First-principles data

a thermal average over PBEsol's bands (fitted to HSE06's, with spin-orbit coupling) run on Sr2GeSe2S2 (Ama2, orthorhombic) finished: electron conductivity effective mass (HSE06) = 0.544 m_e, hole conductivity effective mass (HSE06 bands) = 1.386 m_e
a thermal average over PBEsol's bands (fitted to HSE06's) run on Cd3BeS4 (I-42m, tetragonal) finished: electron conductivity effective mass (HSE06) = 0.225 m_e